DFT results

Si2Te3 (silicon sesquitelluride) (space group P6122) | HSE06 hybrid DFT | calculated energy gap: 2.25 eV; vs expt.: Si2Te3 (hexagonal, P-31c): band gap 1.89 eV
Sr2AuAs (space group Fm-3m), electrons | HSE06 with spin–orbit coupling | Seebeck coefficient at 900 K and a carrier concentration of 1e+18 cm⁻³: -228 μV K⁻¹ | Seebeck coefficient at 900 K and a carrier concentration of 1e+19 cm⁻³: -452 μV K⁻¹ | Seebeck coefficient at 900 K and a carrier concentration of 1e+20 cm⁻³: -282 μV K⁻¹ | Seebeck coefficient at 900 K and a carrier concentration of 1e+21 cm⁻³: -119 μV K⁻¹
ordered Si0.5Ge0.5 (space group P-3m1), under biaxial strain of -0.75% in the (0001) plane | HSE06 hybrid DFT | strain perpendicular to the (0001) plane: 0.221 %
AgCoCr4Se8 (space group F-43m), at 600 K | r2SCAN meta-GGA | median mean free path of heat carriers: 51 nm | median speed of heat-carrying phonons: 2.1 km s⁻¹ | median lifetime of heat-carrying phonons: 18 ps
K3Zn2HF6 (space group I4/mmm) | r2SCAN meta-GGA | electron eff. mass (ab plane): 0.57 m_e | m_e* along c: 0.66 m_e
Y4Sb2AsSe (space group P2/m) | r²SCAN+rVV10 | density of states at the Fermi level with spin-orbit coupling: 0.23 per eV per atom
InGaP2 (100) [zincblende (110)] with a cubic SrZrO3 (110) overlayer | r²SCAN+rVV10 with HSE06 band edges | valence band discontinuity ΔE_v (positive if higher in SrZrO3): -2.76 eV | conduction band discontinuity ΔE_c (positive if higher in SrZrO3): 0.305 eV
SbTe (space group P-3m1) | rev-vdW-DF2 | equilibrium crystal shape (ECS) elongation: 1 | flatness of the Wulff polyhedron: 2.19 | area fraction of the dominant facet family in the Wulff shape: 46 % | average surface energy γ_avg of the Wulff particle: 0.32 J/m2 | E_form (5 nm NP): -0.001 eV per atom | sphericity of the Wulff shape: 0.82
Na5GdMo4O16 (space group I41/a) | r²SCAN+U (remark: the magnetic order is undecided) | largest local moment: 6.89 μB | μ_0M: 0.22 T | energetic preference for ferromagnetism over the lowest-lying alternative ordering: 0.0 meV per magnetic atom
CaAgZn (space group Pnma) | r2SCAN meta-GGA | width of the hyperbolic region: 0.00 eV | mean interband ε″ (800–2500 nm): 31
V0.5Zr0.5N (space group Fm-3m), chemically disordered alloy | r2SCAN meta-GGA | mean V–N NN distance: 2.20 angstrom | mean Zr–N NN distance: 2.23 angstrom
RbNaMgP2O7 (space group Cmc21), mobile electrons | HSE06 with spin–orbit coupling | peak thermoelectric power factor per relaxation time at 600 K: 8.6 ×10¹⁰ W/(m K² s) | peak thermoelectric power factor per relaxation time at 900 K: 16 ×10¹⁰ W/(m K² s)
MgCoGe2 (space group Cmcm) | r2SCAN meta-GGA | spectral reflectance R(λ) at 450 nm: 52 % | spectral reflectance R(λ) at 550 nm: 51 % | spectral reflectance R(λ) at 633 nm: 53 % | spectral reflectance R(λ) at 650 nm: 54 %
ordered Cd0.25Mg0.75O (space group R3m) | DFT-LDA | effective mass of electrons: 0.31 m_e
Y2HfN3 (space group Immm) | r2SCAN meta-GGA | number of electrons in occupied 4d states per Y atom: 1.6 | DOS-weighted average of E − E_F over occupied Y 4d states: -3.99 eV | number of electrons in occupied 5d states per Hf atom: 2.1 | DOS-weighted average of E − E_F over occupied Hf 5d states: -4.35 eV | number of electrons in occupied 2p states per N atom: 4.2 | DOS-weighted average of E − E_F over occupied N 2p states: -4.27 eV
amorphous SnO2 on GaN | r²SCAN with hybrid band edges (remark: a learned potential made the glass) | valence band discontinuity ΔE_v (positive if higher in GaN): 0.924 eV